Calculated properties

In<sub>5</sub>Te<sub>8</sub>Zn [C2], F<sub>i</sub><sup>0</sup>, relative to the pure elements, supercell of 28 atoms
functional: r2SCAN+D3(BJ)
remark: doubtful: it includes the strain energy of another functional's geometry
formation energy: -4.2 eV

NiPTi [Pnma], V<sub>Ni</sub><sup>0</sup>, Ni-rich growth conditions
functional: r2SCAN
formation energy: 1.1 eV

B<sub>7</sub>Ho<sub>3</sub>Re [Cmcm], V<sub>Ho</sub><sup>0</sup>, Wyckoff position 4c at (0, 0.24, 0.25), Ho-rich limit
functional: r2SCAN
formation energy: 5.1 eV

K7Ga9S16 [P1], neutral Ga vacancy, Ga-rich
functional: r2SCAN+rVV10
formation energy: 0.8 eV